When GaLa₂Te [Cmcm] is calculated with r2SCAN+rVV10 (remark: metallic, and in good metals electrons carry most of the heat), the B/G ratio is 1.83, the longitudinal sound velocity is 3.93 km/s, the sound velocity v_T (shear mode) is 2.21 km/s, the average sound velocity is 2.46 km/s, the Debye temperature T_D is 233 K and the lower limit of lattice thermal conductivity is 0.47 W/mK.
We ran r²SCAN on Al₃Ir₂Ba₂ [C2/m] (remark: metallic, and in good metals electrons carry most of the heat) and found that its B/G ratio is 2.11, its longitudinal sound velocity is 4.02 km/s, its sound velocity v_T (shear mode) is 2.17 km/s, its average sound velocity is 2.42 km/s, its Debye temperature T_D is 252 K and its lower limit of lattice thermal conductivity is 0.57 W/mK.
When InPd₃Sr₂ [R3̄m] is calculated with r²SCAN (remark: metallic, and in good metals electrons carry most of the heat), the B/G ratio is 2.67, the longitudinal sound velocity is 3.84 km/s, the sound velocity v_T (shear mode) is 1.92 km/s, the average sound velocity is 2.15 km/s, the Debye temperature T_D is 229 K and the lower limit of lattice thermal conductivity is 0.54 W/mK.
When GaY₃C [Pm3̄m] is calculated with r²SCAN (remark: metallic, and in good metals electrons carry most of the heat), the B/G ratio is 1.18, the longitudinal sound velocity is 5.95 km/s, the sound velocity v_T (shear mode) is 3.75 km/s, the average sound velocity is 4.13 km/s, the Debye temperature T_D is 433 K and the lower limit of lattice thermal conductivity is 0.93 W/mK.
When Cr₂MnSbO₈ [Cmmm] is calculated with r2SCAN+U (remark: metallic, and in good metals electrons carry most of the heat), the B/G ratio is 1.95, the longitudinal sound velocity is 8.31 km/s, the sound velocity v_T (shear mode) is 4.59 km/s, the average sound velocity is 5.11 km/s, the Debye temperature T_D is 705 K and the lower limit of lattice thermal conductivity is 2.1 W/mK.
We ran r²SCAN on Al₄GaZn₃Ba₂ [P4̄m2] (remark: metallic, and in good metals electrons carry most of the heat) and found that its B/G ratio is 1.47, its longitudinal sound velocity is 4.63 km/s, its sound velocity v_T (shear mode) is 2.76 km/s, its average sound velocity is 3.06 km/s, its Debye temperature T_D is 323 K and its lower limit of lattice thermal conductivity is 0.71 W/mK.
We ran r²SCAN on Ga₆HfSc₂ [P6/mmm] (remark: metallic, and in good metals electrons carry most of the heat) and found that its B/G ratio is 1.80, its longitudinal sound velocity is 4.90 km/s, its sound velocity v_T (shear mode) is 2.77 km/s, its average sound velocity is 3.08 km/s, its Debye temperature T_D is 355 K and its lower limit of lattice thermal conductivity is 0.87 W/mK.
When ScZnGa [Imm2] is calculated with r²SCAN (remark: metallic, and in good metals electrons carry most of the heat), the B/G ratio is 1.28, the longitudinal sound velocity is 5.57 km/s, the sound velocity v_T (shear mode) is 3.45 km/s, the average sound velocity is 3.80 km/s, the Debye temperature T_D is 437 K and the lower limit of lattice thermal conductivity is 1.0 W/mK.
When ordered Sc₂Te₂.₅S₀.₅ [C2/m] is calculated with r2SCAN+rVV10 (remark: metallic, and in good metals electrons carry most of the heat), the B/G ratio is 1.64, the longitudinal sound velocity is 3.89 km/s, the sound velocity v_T (shear mode) is 2.26 km/s, the average sound velocity is 2.51 km/s, the Debye temperature T_D is 247 K and the lower limit of lattice thermal conductivity is 0.51 W/mK.
We ran r2SCAN+rVV10 on Ca4LaY3Se8 [R-3m] (remark: metallic, and in good metals electrons carry most of the heat) and found that its B/G ratio is 1.62, its longitudinal sound velocity is 4.98 km/s, its sound velocity v_T (shear mode) is 2.90 km/s, its average sound velocity is 3.21 km/s, its Debye temperature T_D is 327 K and its lower limit of lattice thermal conductivity is 0.70 W/mK.
We ran r²SCAN on Pd₃LaSe₄ [Pm3̄n] (remark: metallic, and in good metals electrons carry most of the heat) and found that its B/G ratio is 3.33, its longitudinal sound velocity is 4.21 km/s, its sound velocity v_T (shear mode) is 1.95 km/s, its average sound velocity is 2.20 km/s, its Debye temperature T_D is 233 K and its lower limit of lattice thermal conductivity is 0.57 W/mK.
We ran r2SCAN+rVV10 on Bi₂MnY₆ [P6̄2m] (remark: metallic, and in good metals electrons carry most of the heat) and found that its B/G ratio is 1.58, its longitudinal sound velocity is 4.02 km/s, its sound velocity v_T (shear mode) is 2.35 km/s, its average sound velocity is 2.61 km/s, its Debye temperature T_D is 253 K and its lower limit of lattice thermal conductivity is 0.52 W/mK.